DFT results

compound & space group & method & remark & net moment [μB/formula unit] \\
\hline
Cs2MnVF6 & P-6m2 & r2SCAN+U & - & 0.00 \\
Li₂CoCl₄ & Cmmm, No. 65 & HSE06 & other calculations of this phase find no net moment & 3.00 \\
BiSnTe₃ & R3̄, No. 148 & r2SCAN+rVV10 & - & 0.00 \\
Na₃PO₄ & Pmn2₁, No. 31 & r2SCAN+rVV10 & - & 0.00 \\